DFT results

Calculations on the aluminum vanadium oxide Al3VO6 (space group R3) (double counting: following, bands: pbesol, kelvin: 600) with PBEsol+DMFT at 600 K, paramagnetic yield a theoretical energy gap of the paramagnetic state from dynamical mean-field theory of 1.79 eV, a largest persistent on-site moment along one axis in the paramagnetic DMFT solution of 1.96 μB and a maximum DMFT instantaneous local moment √⟨m_z²⟩ of 2.15 μB.